Simulation summary

Formula; Space group; Method; Remark; Result
PaRuIn; C2/m; r²SCAN; -; "energy above hull (E_hull) 0.0 meV/atom; E_coh 5.55 eV atom⁻¹; density of states at the Fermi level 0.60 per eV per atom; bare electronic specific heat coefficient γ 4.26 mJ/(mol K²); mass density 11.21 g/cm3; formation energy E_f calculated with spin–orbit coupling (SOC) -0.532 eV atom⁻¹"
CaPt2Zn3; Cmcm; r²SCAN; -; "energy above hull (E_hull) 57 meV/atom; E_coh 3.65 eV atom⁻¹; density of states at the Fermi level 0.30 per eV per atom; bare electronic specific heat coefficient γ 4.26 mJ/(mol K²); mass density 9.63 g/cm3; formation energy E_f calculated with spin–orbit coupling (SOC) -0.654 eV atom⁻¹"
Ir3S4; C2/m; r²SCAN; -; "energy above hull (E_hull) 9 meV/atom; E_coh 5.21 eV atom⁻¹; density of states at the Fermi level 0.16 per eV per atom; bare electronic specific heat coefficient γ 2.73 mJ/(mol K²); mass density 10.39 g/cm3; formation energy E_f calculated with spin–orbit coupling (SOC) -0.463 eV atom⁻¹"
Mn2HfWO8; Cmmm; r2SCAN+U; -; "vibrational entropy at 50 K 16 J/(mol K); vibrational entropy at 100 K 54 J/(mol K); vibrational entropy at 200 K 144 J/(mol K); vibrational entropy at 298 K 223 J/(mol K); vibrational entropy at 600 K 401 J/(mol K); vibrational entropy at 1000 K 546 J/(mol K)"
Rb2HCl; P4/mmm; PET-OMAD-S (machine-learned potential); -; "directionally averaged linear coefficient of thermal expansion (CTE) at 300 K 46.11 ×10⁻⁶ K⁻¹; thermodynamic Grüneisen parameter γth at 300 K 1.703; molar heat capacity at constant pressure and 300 K 97.40 J/(mol K); entropy (298.15 K) 166.48 J/(mol K)"
Ti2Co3Ni; R-3m; r²SCAN; -; "energy above hull (E_hull) 72 meV/atom; E_coh 4.96 eV atom⁻¹; density of states at the Fermi level 0.85 per eV per atom; bare electronic specific heat coefficient γ 12.00 mJ/(mol K²); mass density 7.35 g/cm3"
ScTiCo2; P4/mmm; PBEsol+DMFT; -; γ 15.848 mJ/(mol K²)
amorphous Ge0.42Te0.31As0.17Sb0.1; -; r2SCAN+rVV10; a learned potential made the glass; "S_vib at T = 300 K 5.09 k_B per atom; zero point energy EZP 24.1 meV/atom"
Ca2Rh3As; R-3m; r²SCAN; -; "energy above hull (E_hull) 0.0 meV/atom; E_coh 4.63 eV atom⁻¹; density of states at the Fermi level 0.48 per eV per atom; bare electronic specific heat coefficient γ 6.84 mJ/(mol K²); mass density 7.34 g/cm3"
Sc2BiAs; P63/mmc; r²SCAN; -; "energy above hull (E_hull) 17 meV/atom; E_coh 4.51 eV atom⁻¹; density of states at the Fermi level 0.23 per eV per atom; bare electronic specific heat coefficient γ 2.16 mJ/(mol K²); mass density 6.53 g/cm3; formation energy E_f calculated with spin–orbit coupling (SOC) -1.197 eV atom⁻¹"
Sc5Co4Cu; P4/mmm; r²SCAN; -; "energy above hull (E_hull) 2 meV/atom; E_coh 4.59 eV atom⁻¹; density of states at the Fermi level 0.43 per eV per atom; bare electronic specific heat coefficient γ 10.2 mJ/(mol K²); mass density 5.50 g/cm3"
MoIr2Al; P4/mmm; GGA-PBEsol; -; "lowest zone-center optical phonon frequency (negative if imaginary) 114.6 cm-1; directionally averaged linear coefficient of thermal expansion (CTE) at 300 K 6.891 ×10⁻⁶ K⁻¹; thermodynamic Grüneisen parameter γth at 300 K 2.182; molar heat capacity at constant pressure and 300 K 93.68 J/(mol K); entropy (298.15 K) 118.88 J/(mol K)"